Calculated properties

TaPd2Ni (space group I4/mmm) by r2SCAN+rVV10 -> unit-cell volume (8 atoms) 113.1 Å³
Sn2SrBa3S8 (space group C2) by PET-OMat-S (machine-learned potential) -> unit-cell volume 856.4 Å³, number of formula units Z 2
TaNi6Ga (space group P4/mmm) by MACE-MPA-0 (machine-learned potential) -> unit-cell volume (8 atoms) 95.22 Å³
Mg2Zn2S3Te (space group Pmm2) by GGA-PBE -> unit-cell volume 191.3 Å³, number of atoms in the cell 8, volume per atom 23.91 Å³
NaCsSiO3 (space group Fmmm) by r²SCAN -> unit-cell volume 861.1 Å³, number of atoms in the cell 48, volume per atom 17.94 Å³
BiCuF4 (space group R-3m) by r²SCAN -> unit-cell volume (hexagonal axes) 252.8 Å³, number of formula units Z 3
NbGaSr4O8 (space group P21/c) by r²SCAN -> unit-cell volume (56 atoms) 829.9 Å³
BN (boron nitride) (space group P63/mmc) by HSE06 -> unit-cell volume (Z = 2) 43.48 Å³